{"compound": "CoNi3Si8", "space_group": "#221", "method": "PBE", "volume of the unit cell [Å³]": 158.2, "number of atoms in the cell": 12}
{"compound": "GaAl4N5", "space_group": "#44", "method": "r²SCAN", "unit-cell volume [Å³]": 212.2, "number of formula units Z": 2}
{"compound": "LaRhAu", "space_group": "#51", "method": "r²SCAN", "volume of the unit cell [Å³]": 141.3, "number of atoms in the cell": 6, "volume per atom [Å³]": 23.55}
{"compound": "Fr2CdNiF6", "space_group": "R-3m", "method": "r2SCAN+U", "cell volume (hexagonal axes, 90 atoms) [Å³]": 1590, "volume per atom [Å³]": 17.67}
{"compound": "Mg4LaGe3", "space_group": "#123", "method": "MS1", "volume of the unit cell [Å³]": 176.3, "number of formula units Z": 1, "volume per atom [Å³]": 22.03}
{"compound": "Am4Ti4O9S4", "space_group": "Cm", "method": "r²SCAN", "cell volume (Z = 2) [Å³]": 623.7}
{"compound": "Ca2LaBiO6", "space_group": "#14", "method": "r²SCAN", "unit cell volume [Å³]": 295.2, "number of formula units Z": 2, "volume per atom [Å³]": 14.76}
{"compound": "scheelite ZrGeO4", "method": "PBE", "cell volume V (Z = 4) [Å³]": 258.1}
{"compound": "InAlN2", "space_group": "#156", "method": "LAK", "volume of the conventional unit cell [Å³]": 53.05, "number of formula units Z": 1, "volume per atom [Å³]": 13.26}
{"compound": "Cr4Se5S3", "space_group": "#8", "method": "r2SCAN+rVV10", "volume of the conventional unit cell (24 atoms) [Å³]": 435.4, "volume per atom [Å³]": 18.14}
{"compound": "K2TeS4", "space_group": "#12", "method": "r2SCAN+rVV10", "unit cell volume (Z = 2) [Å³]": 369.3}
{"compound": "La8Sn5As", "space_group": "#82", "method": "r²SCAN", "unit cell volume [Å³]": 926.0, "number of formula units Z": 2}
{"compound": "V7Ru6B8", "space_group": "#175", "method": "r²SCAN", "volume of the unit cell (Z = 1) [Å³]": 213.8}
{"compound": "Ba(IO3)2", "space_group": "C2/c", "method": "r2SCANh", "cell volume [Å³]": 668.5, "number of formula units Z": 4}
{"compound": "Hg3SeTe2", "space_group": "#21", "method": "LDA", "cell volume (12 atoms) [Å³]": 335.5, "volume per atom [Å³]": 27.96}
{"compound": "Fe3Pd4Co", "space_group": "#139", "method": "SevenNet-l3i5 (machine-learned potential)", "unit cell volume (16 atoms) [Å³]": 220.0}